Simulation summary

Compound & Space group & Functional & Remark & Result \\
\hline
LuAgS2 & I41md & PET-OMAD-S (machine-learned potential) & - & unit-cell volume 322.2 Å³; number of atoms in the cell 16 \\
AgCuLiCsBr$_{4}$ & C2, monoclinic & r2SCAN & - & unit-cell volume 520.6 Å³; number of formula units Z 2 \\
SrO$_{2}$H$_{2}$ & Pnma, orthorhombic & r2SCAN & - & unit-cell volume 232.2 Å³; number of atoms in the cell 20 \\
Cd$_{2}$SrCl$_{6}$ & Pbcn, orthorhombic & r2SCAN & - & unit-cell volume (Z = 4) 936.4 Å³ \\
ZrTe$_{2}$ & P6$_{3}$/mmc, hexagonal & rVV10 & - & unit-cell volume (6 atoms) 190.7 Å³ \\
SrZn5 & P6/mmm & PBE & - & unit-cell volume 106.9 Å³; number of atoms in the cell 6; volume per atom 17.82 Å³ \\
Zn$_{4}$AuAgZr$_{2}$ & Amm2, orthorhombic & SOGGA & - & unit-cell volume 262.3 Å³; number of atoms in the cell 16 \\
SnHf$_{3}$O$_{8}$ & C2/c, monoclinic & LDA & - & unit-cell volume 511.5 Å³; number of atoms in the cell 48 \\
SmAgS$_{2}$ & R$\bar{3}$m, rhombohedral & SCAN+rVV10 & - & unit-cell volume (hexagonal axes, 12 atoms) 256.3 Å³; volume per atom 21.36 Å³ \\
Cd$_{8}$Sr$_{4}$Ca$_{3}$Ba & R3m, rhombohedral & PBEsol & - & unit-cell volume (hexagonal axes, 48 atoms) 1656 Å³ \\
TiZrSr$_{2}$O$_{6}$ & C2/m, monoclinic & rigid-ion Morse (force field) & - & unit-cell volume 262.0 Å³; number of formula units Z 2 \\
HgLi$_{2}$O$_{2}$ & R$\bar{3}$, rhombohedral & r2SCAN & - & unit-cell volume (hexagonal axes, Z = 9) 598.0 Å³ \\
Ni4GeSi3 & R3 & PET-OMAD-S (machine-learned potential) & - & unit-cell volume (hexagonal axes) 277.2 Å³; number of atoms in the cell 24 \\
vacancy-ordered double perovskite PdRb$_{2}$Cl$_{6}$ & - & r2SCAN & - & unit-cell volume 982.3 Å³; number of atoms in the cell 36 \\
CoFe$_{6}$Si$_{7}$ & P4/mmm, tetragonal & PET-OMat-S (machine-learned potential) & - & unit-cell volume (14 atoms) 147.1 Å³ \\
GeMoCSn & R3m, rhombohedral & LDA & - & unit-cell volume (hexagonal axes) 206.4 Å³; number of formula units Z 3 \\
GeSi11C2 & R3m & SevenNet-0 (machine-learned potential) & - & unit-cell volume (hexagonal axes) 719.7 Å³; number of formula units Z 3; volume per atom 17.14 Å³ \\
Ni$_{2}$TaIn & P4/mmm, tetragonal & PET-OMat-S (machine-learned potential) & - & unit-cell volume (4 atoms) 61.70 Å³ \\
Pd$_{7}$Rh$_{6}$La$_{4}$ & Im$\bar{3}$m, cubic & r2SCAN & - & unit-cell volume 628.3 Å³; number of atoms in the cell 34; volume per atom 18.48 Å³ \\
Ni$_{9}$Li$_{5}$As$_{7}$ & P$\bar{6}$, hexagonal & PBE & - & unit-cell volume 288.5 Å³; number of atoms in the cell 21 \\
Zn$_{2}$Ge$_{2}$AsP$_{3}$ & C2, monoclinic & r2SCAN+rVV10 & - & unit-cell volume (16 atoms) 325.0 Å³; volume per atom 20.31 Å³ \\
Al$_{2}$ScGaN$_{4}$ & I$\bar{4}$m2, tetragonal & r2SCAN & - & unit-cell volume (16 atoms) 151.2 Å³ \\
MnI$_{2}$ & P4/mmm, tetragonal & LDA & not the ground state & unit-cell volume 124.1 Å³; number of formula units Z 1; volume per atom 41.37 Å³ \\
ordered Ge$_{0.5}$Si$_{0.5}$O$_{2}$ & F$\bar{4}$3m, cubic & PBEsol & - & unit-cell volume (24 atoms) 451.9 Å³ \\
Ba2AgAu4Sb3 & P-4m2 & PBEsol+D3(BJ) & - & unit-cell volume (Z = 1) 241.1 Å³; volume per atom 24.11 Å³ \\
GeSe$_{2}$ & Pa$\bar{3}$, cubic & r2SCAN+rVV10 & - & unit-cell volume 297.9 Å³; number of formula units Z 4 \\
SnPdAgZr & F$\bar{4}$3m, cubic & HSE06 & - & unit-cell volume 297.5 Å³; number of formula units Z 4 \\
Sc4As3P & Pm-3m & r2SCAN & - & unit-cell volume 161.3 Å³; number of formula units Z 1; volume per atom 20.16 Å³ \\
La$_{3}$NOSeS & Cm, monoclinic & PBEsol & - & unit-cell volume (Z = 4) 636.3 Å³ \\
SrGe$_{3}$Si$_{4}$ & R$\bar{3}$m, rhombohedral & PBEsol & - & unit-cell volume (hexagonal axes) 1064 Å³; number of formula units Z 6; volume per atom 22.17 Å³ \\
TcNaCsCl$_{6}$ & P$\bar{3}$1c, trigonal & r2SCAN+rVV10 & - & unit-cell volume (Z = 2) 587.9 Å³ \\
1T-SnSe$_{2}$ & - & PBE+D3 & - & unit-cell volume 80.66 Å³; number of formula units Z 1; volume per atom 26.89 Å³ \\